Within r²SCAN, the Ba-Ir-Zn compound Ba3Ir4Zn4 [I-43m] is found to have an imaginary part of the dielectric constant due to interband transitions at 0.5 eV of 23, an imaginary part of the dielectric constant due to interband transitions at 0.75 eV of 23, an imaginary part of the dielectric constant due to interband transitions at 1 eV of 38, an imaginary part of the dielectric constant due to interband transitions at 1.25 eV of 54, an imaginary part of the dielectric constant due to interband transitions at 1.5 eV of 41 and an imaginary part of the dielectric constant due to interband transitions at 2 eV of 18.
the Y-Ru-Al compound Y2Ru3Al [R-3m] was studied in r²SCAN, where its (Vxx − Vyy)/Vzz at the Al site equals 0.00, its modulus of the aluminum nuclear quadrupole coupling e²Qq/h equals 8.93 MHz and its max. NQR freq. (Al) equals 2.68 MHz.